compound & symmetry & functional & result \\
\hline
Sc3Sb2Se & Immm & r²SCAN & distance to the convex hull 20 meV atom⁻¹; cohesive energy 4.63 eV/atom; density of states at the Fermi level 0.37 per eV per atom; bare linear specific-heat coefficient γb 5.22 mJ/(mol K²); calculated density 5.32 g/cm³; formation energy with SOC -1.350 eV/atom \\
FeB-type HfSi & Pnma & r2SCAN, harmonic & ratio of upper to lower edge energy of the lowest-energy phonon gap with the r2SCAN meta-GGA (taken as 1 if gapless) 1.91; r2SCAN-calculated energy of zero-point motion 44.0 meV atom⁻¹; lattice vibrational entropy (r2SCAN, T = 298 K) 53.8 J/(mol K) \\
TlCuZrSe3 & Cmcm & r²SCAN & Cv (T = 50 K) 68.4 J/(mol K); Cv (T = 100 K) 114.0 J/(mol K); Cv (T = 200 K) 138.6 J/(mol K); Cv (T = 298 K) 144.6 J/(mol K); Cv (T = 600 K) 148.2 J/(mol K); Cv (T = 1000 K) 149.4 J/(mol K) \\
Ba2ZnMoO6 & Fm-3m & r²SCAN & Cv (T = 50 K) 44 J/(mol K); Cv (T = 100 K) 103 J/(mol K); Cv (T = 200 K) 172 J/(mol K); Cv (T = 298 K) 204 J/(mol K); Cv (T = 600 K) 236 J/(mol K); Cv (T = 1000 K) 244 J/(mol K) \\